{"compound": "CsHgN3O6", "space_group": "R3", "method": "MACE-MPA-0 (machine-learned potential)", "unit cell volume (hexagonal axes, Z = 3) [Å³]": 568.3, "volume per atom [Å³]": 17.22}
{"compound": "CsPt2S3", "space_group": "#166", "method": "r²SCAN+rVV10", "unit cell volume (hexagonal axes) [Å³]": 908.3, "number of atoms in the cell": 36}
{"compound": "Tl2RbAsF6", "space_group": "Fm-3m", "method": "GGA-PBEsol", "unit cell volume (Z = 4) [Å³]": 791.2}
{"compound": "Co5NiPt2", "space_group": "#123", "method": "r²SCAN", "unit cell volume [Å³]": 96.72, "number of formula units Z": 1, "volume per atom [Å³]": 12.09}